GaNbO₄ [P2₁2₁2], same cell size and shape as AlNbO₄
functional: GW (G0W0@r2SCAN)
calculated smallest direct gap: 3.800 eV

BeInAlSe₄ [I4̄]
functional: HSE06
calculated smallest direct gap: 2.520 eV

C₃H₆O [P2₁/c], at 1.5 gigapascals
functional: PBE0-1/3
calculated smallest direct gap: 6.943 eV

ordered In₀.₄Ga₀.₂Al₀.₄As [C2]
functional: HSE06
calculated smallest direct gap: 1.535 eV

CaRhO₆I [P312]
functional: HSE06
calculated smallest direct gap: 3.636 eV

Cu₂CdHfSe₄ [I4̄2m], under uniaxial strain of +1% in the [001] direction
functional: GLLB-SC
calculated smallest direct gap: 2.302 eV

CS₂ [Pa3̄]
functional: vdW-DF2
calculated smallest direct gap: 3.166 eV

AlBNP [P3m1], (11-20) surface, 6.3 Å film
functional: HSE06
calculated smallest direct gap: 2.759 eV

2H-CuAlO2 [P63/mmc], -3.6% biaxial strain in the (11-20) plane
functional: HSE06
calculated smallest direct gap: 3.842 eV

Na2CO3 [P63/mmc], -1.5% biaxial strain in the (0001) plane
functional: evGW@r2SCAN
calculated smallest direct gap: 7.188 eV

BSe [P-3m1]
functional: PBEsol+D3(BJ)
calculated smallest direct gap: 2.829 eV

FrAuSe(100) surface [Cmcm], thickness t = 14.6 Å
functional: sX-LDA
calculated smallest direct gap: 1.919 eV